| Formula | Space group | Functional | Result |
|---|---|---|---|
| CaZrB₂O₆ | #148 | r2SCAN | me* in the ab plane 1.9 m0; c-axis electron effective mass 3.4 m0 |
| C₁₄H₁₂Br₂HgN₂O₄ | #15 | r2SCAN+rVV10 | electron effective mass me* at 12° from the (001) normal 1.4 m0; electron effective mass along the b axis 2.7 m0; electron effective mass in a direction tilted 12 degrees from the a axis 4.3 m0 |
| Mg₂BaRb₃F₉ | #164 | r2SCAN | me* in the ab plane 0.59 m0; c-axis electron effective mass 0.66 m0 |
| K2WBr4F2 | C2/m | r2SCAN+U+rVV10 | electron effective mass in a direction tilted 4 degrees from the a axis 21 m0; electron effective mass along the b axis 46 m0 |
| UCoI₆ | #2 | r2SCAN+U+rVV10 | electron effective mass in a direction tilted 20 degrees from the a axis 2.1 m0; electron effective mass me* (20° off the b-axis) 14 m0 |
| Cu₂RbH₃ | #63 | r2SCAN | c-axis electron effective mass 0.30 m0; a-axis electron effective mass 0.52 m0; electron effective mass along the b axis 0.72 m0 |
| K4CuAgAs2 | C2/m | r2SCAN+rVV10 | me* (5° from [001]) 0.21 m0; electron effective mass along the b axis 0.74 m0; electron effective mass at 5° from the normal to the bc plane 1.1 m0 |
| Re₂Lu₅O₁₂ | #12 | r2SCAN | electron effective mass along the b axis 0.46 m0; me* (2° from [001]) 1.8 m0; electron effective mass at 2° from the normal to the bc plane 22 m0 |
| RuBi₂CaO₆ | #5 | r2SCAN | electron effective mass along the b axis 1.0 m0; electron effective mass at 10° from the normal to the bc plane 1.1 m0; me* (10° from [001]) 2.4 m0 |
| MgS | #186 | r2SCAN | me* in the ab plane 0.29 m0; c-axis electron effective mass 0.28 m0 |
| C4H6S4 | P21/c | r2SCAN+rVV10 | me* (7° from [001]) 1.9 m0; electron effective mass along the b axis 3.1 m0; electron effective mass at 7° from the normal to the bc plane 3.7 m0 |
| RbAlBr6 | P1 | r2SCAN+rVV10 | effective electron mass at 25° to the [10−1] direction 0.53 m0 |
| LiTlSnTe2 | C2/m | r2SCAN+rVV10 | electron effective mass along the b axis 0.16 m0; me* (4° from [001]) 0.28 m0; electron effective mass at 4° from the normal to the bc plane 0.46 m0 |
| Na₃TlP₂O₈ | #12 | r2SCAN | electron effective mass along the b axis 0.56 m0; electron effective mass at 8° from the normal to the bc plane 0.93 m0; me* (8° from [001]) 1.1 m0 |
| Ca4MgF10 | I4/m | r2SCAN | me* in the ab plane 0.58 m0; c-axis electron effective mass 0.57 m0 |
| HfDy₃Na₃S₈ | #166 | r2SCAN | me* in the ab plane 0.50 m0; c-axis electron effective mass 1.8 m0 |
| C₂H₈BiGeNS₄ | #4 | r2SCAN+rVV10 | a-axis electron effective mass 0.67 m0; electron effective mass along the b axis 1.4 m0; conduction-band effective mass normal to the (001) plane 41 m0 |
| ordered Sr₀.₅Ca₀.₅Zr₄P₆O₂₄ | #2 | r2SCAN | electron effective mass at 18° from the normal to the ac plane 9.2 m0; electron effective mass in a direction tilted 7 degrees from the a axis 31 m0 |
| C₈H₂₀Cl₂CoN₄O₄ | #2 | r2SCAN+rVV10 | me* (14° from [001]) 16 m0; electron effective mass in a direction tilted 15 degrees from the a axis 46 m0 |
| GaNaGe₂O₆ pyroxene | - | r2SCAN | electron effective mass at 6° from the normal to the bc plane 0.33 m0; electron mass transverse to that direction 0.36 m0 |
| NbLa₂O₅ | #87 | r2SCAN | c-axis electron effective mass 0.11 m0 |
| Na3Cr2TiSe6 | C2/m | r2SCAN | electron effective mass along the b axis 0.80 m0; electron effective mass in a direction tilted 14 degrees from the a axis 1.8 m0; electron effective mass me* at 14° from the (001) normal 3.1 m0 |
| C₁₈H₂₂Cl₄N₆O₄Pt | #2 | r2SCAN+rVV10 | effective electron mass at 10° to the [1−11] direction 9.2 m0; electron effective mass me* (23° off the b-axis) 20 m0 |
| CaRbSb | #129 | r2SCAN+rVV10 | me* in the ab plane 0.92 m0; c-axis electron effective mass 0.44 m0 |